Crystal	Symmetry	System	Theory	Electron work function [eV]
(001)-oriented Rh2Pt5 surface	C2/m, #12	12.2 Å slab	GGA-PBEsol	5.37
(100)-oriented TaNi5 surface	Cmmm, #65	3.6 Å slab	r²SCAN	4.70
Ba2CaSn2N2	P21/m	(110) surface	r²SCAN	3.32
(100)-oriented LaIr2Ga2 surface	P4/nmm, #129	-	r²SCAN	3.89